Computed values

Crystal & Space group & Method & Remark & Result \\
\hline
La$_3$Ni$_2$O$_6$ (La326) & I4/mmm, no. 139 & r²SCAN & - & total magnetic moment 0.00 μB/formula unit \\
Y$_3$HfIr$_4$ & P4/mmm, no. 123 & r²SCAN & - & magnetic moment per formula unit 0.00 μB \\
Ce$_2$PaHfN$_4$ & P2/m, no. 10 & r²SCAN & - & net magnetic moment 0.00 μB per formula unit \\
HfSn$_2$O$_6$ & Pnnm, no. 58 & r²SCAN & - & total magnetic moment per formula unit 0.00 μB \\
YScS$_3$ & Pnma, no. 62 & r²SCAN & - & net moment 0.00 μB/formula unit \\
NbNiP & P$\bar{6}$2m, no. 189 & r²SCAN & - & magnetic moment 0.00 μB per formula unit \\
CaCu3Ti4O12 & Im-3 & r2SCAN+U & - & total spin moment 0.00 μB/formula unit \\
Mg2Co5ZnB2 & #127 & r²SCAN & - & magnetic moment 1.12 μB/formula unit \\
SrCrMoO6 & Cm & HSE06 & another spin order may be lower & magnetic moment per formula unit 2.00 μB \\
Ti$_4$CO$_2$ & I4/mmm, no. 139 & r2SCAN+rVV10 & - & magnetic moment 0.00 μB per formula unit \\
YPtZn$_2$ & Pmmn, no. 59 & r²SCAN & - & total magnetization per formula unit 0.00 μ_B \\
Cu$_3$FeS$_4$ & P$\bar{4}$3m, no. 215 & PBEsol & - & magnetic moment 3.00 μB per formula unit \\
YZr2NbSnC3 & P63mc & r²SCAN & - & magnetic moment 0.00 μB/formula unit \\
CrPt & P4/mmm & WC & not the ground state; doubtful & total spin moment per formula unit 0.86 μB \\
CrVO$_3$ & R3c, no. 161 & PBE & - & magnetic moment 1.0 μB/formula unit \\
NbV$_2$ & Fd$\bar{3}$m, no. 227 & revTPSS & - & total spin moment per formula unit 0.00 μB \\
Rb$_2$ZrO$_3$ (rubidium zirconate) & P$\bar{6}$2m, no. 189 & r2SCAN+rVV10 & - & magnetic moment 0.00 μB/formula unit \\
Rb$_5$Li$_5$CdMn$_4$Se$_{10}$ & Cm, no. 8 & r2SCAN+rVV10 & - & net magnetic moment 0.00 μB per formula unit \\
TiWS$_4$ & P2$_1$/m, no. 11 & r2SCAN+rVV10 & - & net magnetic moment 0.00 μB/formula unit \\
Na$_2$S$_3$ (sodium trisulfide) & Cmcm, no. 63 & r2SCAN+rVV10 & - & total magnetic moment per formula unit 0.00 μB \\
AgCuSiSe3 & Cc & HSE06 & - & magnetic moment 0.00 μB/formula unit \\
Cs$_2$AgAs & Cmcm, no. 63 & PBE & - & magnetic moment 0.00 μB per formula unit \\
Ag$_3$V$_5$P$_6$ & I$\bar{4}$3m, no. 217 & PBE & another spin order may be lower & magnetic moment 6.10 μB/formula unit \\
PrMnB4 & I4/mmm & r²SCAN & 4f moments left out & magnetic moment per formula unit 0.00 μB \\